| compound | symmetry | functional | remark | result |
|---|---|---|---|---|
| Sr2YbMgSi2O8 | No. 14 | r2SCAN | - | total magnetic moment per formula unit 0.00 μB |
| K3Fe2Cl9 | C2 | r2SCAN+U | - | total spin moment per formula unit 0.00 μB |
| Ca6CoPdTi2O12 | No. 155 | PBEsol | doubtful: a missing or small moment may come from starting with too little spin, or none; another spin order may be lower | net magnetic moment 3.42 μB/formula unit |
| NaAs4O6I | No. 191 | r2SCAN+rVV10 | - | magnetic moment per formula unit 0.00 μB |
| Na2Rh12Ge7 | P-6 | r2SCAN | - | net moment per formula unit 0.00 μB |
| ZnBe2Se3 | No. 9 | r2SCAN+rVV10 | - | total spin moment per formula unit 0.00 μB |
| CeTeH | No. 194 | PBEsol | another spin order may be lower | magnetic moment 0.99 μB/formula unit |
| Mn4N3 | No. 139 | r2SCAN | - | total spin moment 0.8 μB/formula unit |
| cesium strontium chloride | No. 62 | r2SCAN+rVV10 | - | net magnetic moment 0.00 μB per formula unit |
| LaTa3W2MoS12 | No. 143 | r2SCAN+rVV10 | - | total spin moment per formula unit 0.00 μB |
| HfVS4 | No. 10 | PBE+D3(BJ) | - | total magnetization per formula unit 1.01 μ_B |
| M'-dysprosium tantalate | - | r2SCAN | 4f moments left out | magnetic moment 0.00 μB per formula unit |